Simulation summary

Within r²SCAN, PdCaKF6 in Imma is found to have an E_above_hull of 62 meV atom⁻¹, an atomisation energy per atom of 4.12 eV per atom and a ρ of 3.54 g/cc.
Within r2SCAN+rVV10, EuSr3N2I2 in P3m1 is found to have an E_above_hull of 12 meV atom⁻¹, an atomisation energy per atom of 3.96 eV per atom, a ρ of 5.55 g/cc and an energy of formation including the spin-orbit interaction of -1.361 eV per atom.
CoNi2Na2O6 in C2/m was studied in r2SCAN+U, where its E_above_hull equals 24 meV atom⁻¹ and its ρ equals 4.61 g/cc.
Within r2SCAN+rVV10, C9H7N7 in Pc is found to have an E_above_hull of 274 meV atom⁻¹, an atomisation energy per atom of 5.09 eV per atom and a ρ of 1.65 g/cc.
Be2PbTl2F8 in R-3m was studied in r2SCAN+rVV10, where its E_above_hull equals 0.0 meV atom⁻¹, its atomisation energy per atom equals 4.61 eV per atom, its ρ equals 6.99 g/cc and its energy of formation including the spin-orbit interaction equals -2.801 eV per atom.
BaNaP in P-62m was studied in r2SCAN+rVV10, where its E_above_hull equals 0.0 meV atom⁻¹, its atomisation energy per atom equals 3.29 eV per atom and its ρ equals 3.77 g/cc.
Cs2Se2O5 in Cm was studied in r2SCAN+rVV10, where its E_above_hull equals 28 meV atom⁻¹, its atomisation energy per atom equals 3.75 eV per atom and its ρ equals 4.46 g/cc.
zinc citrate dihydrate in P-1 was studied in r2SCAN+rVV10, where its E_above_hull equals 123 meV atom⁻¹, its atomisation energy per atom equals 4.82 eV per atom and its ρ equals 2.45 g/cc.
SnSbF5 in Pbcm was studied in r2SCAN+rVV10, where its E_above_hull equals 0.0 meV atom⁻¹, its atomisation energy per atom equals 4.02 eV per atom, its ρ equals 5.02 g/cc and its energy of formation including the spin-orbit interaction equals -2.476 eV per atom.
In the lab, Al2Si2O9H4 (P1) shows a density of 2.6 g/cm³ (kaolinite, 298 K). kaolinite Al2Si2O9H4 was studied in r2SCAN+rVV10, where its E_above_hull equals 10 meV atom⁻¹, its atomisation energy per atom equals 5.53 eV per atom and its ρ equals 2.65 g/cc.
K2ZrCl4F2 in C2/m was studied in r2SCAN+rVV10, where its E_above_hull equals 43 meV atom⁻¹, its atomisation energy per atom equals 4.41 eV per atom and its ρ equals 2.69 g/cc.
GaInMgS4 in I-4 was studied in r²SCAN, where its E_above_hull equals 28 meV atom⁻¹, its atomisation energy per atom equals 3.72 eV per atom and its ρ equals 3.39 g/cc.
Within r2SCAN+rVV10, C14H13Ag2NO5P2 in P-1 is found to have an E_above_hull of 198 meV atom⁻¹, an atomisation energy per atom of 4.99 eV per atom and a ρ of 2.30 g/cc.
PuSrNa2F8 in I-4m2 was studied in r2SCAN+U, where its E_above_hull equals 1 meV atom⁻¹ and its ρ equals 5.14 g/cc.
ScRbSe4 in P4/nbm was studied in r2SCAN+rVV10, where its E_above_hull equals 19 meV atom⁻¹, its atomisation energy per atom equals 3.87 eV per atom and its ρ equals 4.78 g/cc.
C6H11N7O4 in P-1 was studied in r2SCAN+rVV10, where its E_above_hull equals 43 meV atom⁻¹, its atomisation energy per atom equals 4.69 eV per atom and its ρ equals 1.74 g/cc.
Within r²SCAN, CuCaF4 in Pnc2 is found to have an E_above_hull of 83 meV atom⁻¹, an atomisation energy per atom of 4.56 eV per atom and a ρ of 3.99 g/cc.
In the lab, NaCaPO4 (buchwaldite, Pmn21) shows a density of 3.21 g/cm³ (calculated from X-ray cell). Within r²SCAN, calcium sodium phosphate in Cmcm is found to have an E_above_hull of 11 meV atom⁻¹, an atomisation energy per atom of 5.42 eV per atom and a ρ of 2.99 g/cc.
C10H12CuN4O6 in P-1 was studied in r2SCAN+rVV10, where its E_above_hull equals 160 meV atom⁻¹, its atomisation energy per atom equals 4.87 eV per atom and its ρ equals 1.96 g/cc.
ScBaAsH2 in Cmcm was studied in r²SCAN, where its E_above_hull equals 0.0 meV atom⁻¹, its atomisation energy per atom equals 3.79 eV per atom and its ρ equals 4.58 g/cc.
Within r2SCAN+rVV10, Janus SnSeS is found to have an E_above_hull of 14 meV atom⁻¹, an atomisation energy per atom of 3.55 eV per atom, a ρ of 5.15 g/cc and an energy of formation including the spin-orbit interaction of -0.463 eV per atom.
Within r2SCAN+rVV10, C8H11N9O5 in P21/m is found to have an E_above_hull of 374 meV atom⁻¹, an atomisation energy per atom of 4.56 eV per atom and a ρ of 1.63 g/cc.
ScBi3O6 in R-3 was studied in r²SCAN, where its E_above_hull equals 59 meV atom⁻¹, its atomisation energy per atom equals 4.66 eV per atom, its ρ equals 7.95 g/cc and its energy of formation including the spin-orbit interaction equals -1.734 eV per atom.
Within r2SCAN+rVV10, C16H20S2Si2 in P21/c is found to have an E_above_hull of 228 meV atom⁻¹, an atomisation energy per atom of 4.65 eV per atom and a ρ of 1.31 g/cc.
Within r2SCAN+U+rVV10, WTl3Br8 in Cmc21 is found to have an E_above_hull of 72 meV atom⁻¹ and a ρ of 6.27 g/cc.
HfAgTlSe2S in P21/m was studied in r2SCAN+rVV10, where its E_above_hull equals 0.0 meV atom⁻¹, its atomisation energy per atom equals 4.45 eV per atom, its ρ equals 7.84 g/cc and its energy of formation including the spin-orbit interaction equals -0.977 eV per atom.
Within r²SCAN, GaNa6F12 in R-3 is found to have an E_above_hull of 31 meV atom⁻¹, an atomisation energy per atom of 3.54 eV per atom and a ρ of 2.92 g/cc.
Mo4La5O16 in P1 was studied in r2SCAN+U, where its E_above_hull equals 19 meV atom⁻¹ and its ρ equals 6.64 g/cc.
Na2GeIr2S6 in C2/m was studied in r²SCAN, where its E_above_hull equals 0.0 meV atom⁻¹, its atomisation energy per atom equals 4.26 eV per atom, its ρ equals 5.37 g/cc and its energy of formation including the spin-orbit interaction equals -0.805 eV per atom.
AuCuNa4As2 in C2/m was studied in r²SCAN, where its E_above_hull equals 0.0 meV atom⁻¹, its atomisation energy per atom equals 2.71 eV per atom, its ρ equals 4.87 g/cc and its energy of formation including the spin-orbit interaction equals -0.539 eV per atom.
Measurements on CsIO4 (Pnma) find a density of 4.259 g/cm³ (288 K). cesium metaperiodate in Pnma was studied in r²SCAN, where its E_above_hull equals 108 meV atom⁻¹, its atomisation energy per atom equals 2.96 eV per atom, its ρ equals 4.22 g/cc and its energy of formation including the spin-orbit interaction equals -0.734 eV per atom.
PdRb2PoO6 in P-3m1 was studied in r²SCAN, where its E_above_hull equals 32 meV atom⁻¹, its atomisation energy per atom equals 3.49 eV per atom, its ρ equals 5.27 g/cc and its energy of formation including the spin-orbit interaction equals -0.940 eV per atom.